{"formula": "Li2PoBr6", "sg": "P-31m", "xc": "r2SCAN+rVV10", "depth of the monolayer valence band maximum below the vacuum level [eV]": 7.59, "single-layer electron affinity [eV]": 4.23, "layer thickness z_max − z_min from atomic coordinates [Å]": 3.13, "single-layer strain on separation from the parent crystal [%]": 0.0, "layer-to-layer distance in the crystal [Å]": 6.30, "min. interlayer contact length [Å]": 3.87}